Calculated properties

When ThZrTiO6 (space group Cm) (+1.6% uniaxial strain along [100], other dimensions held) is calculated with GGA-PBEsol, the hole mass (harmonic mean over directions) is 1.470 m_e, the energy relative to the unstrained cell is 2.618 meV/atom and the uniaxial stress, positive in tension is 3.830 GPa.

We ran GGA-PBEsol on orthorhombic ordered MgS0.25Se0.75 (space group Amm2) (biaxially strained by +3.6% in the (001) plane, cell otherwise fixed) and found that its hole mass (harmonic mean over directions) is 0.577 m_e, its energy relative to the unstrained cell is 19.98 meV/atom and its mean in-plane stress, positive in tension is 3.325 GPa.